DFT results

Task: estimate the r2SCAN+rVV10 result for BiIr₂AsS₂ in P2₁.
Answer: density 11.30 g/cm3, E_hull (compound itself excluded from the hull) 68 meV per atom and cohesive energy (E_coh) 4.96 eV per atom

Q: What does DFT (PBE) give for PrCd2 in Fd-3m?
A: The density is 7.80 g/cm3, the E_hull (compound itself excluded from the hull) is 39 meV per atom and the DOS at EF is 0.77 per eV per atom.

Q: What does r2SCAN+rVV10 give for Ge₂(SH)₂S₃ in P-1?
A: The density is 2.71 g/cm3, the E_hull (compound itself excluded from the hull) is 4 meV per atom and the cohesive energy (E_coh) is 3.45 eV per atom.
In the lab, it shows a density of 2.652 g/cm³ (triclinic, single crystal, 173 K, calculated from X-ray cell, X-ray diffraction).

Task: estimate the r2SCAN+rVV10 result for Mg₃ZnS₃Br₂ in R3m (no spin).
Answer: density 3.49 g/cm3 and cohesive energy (E_coh) 3.60 eV per atom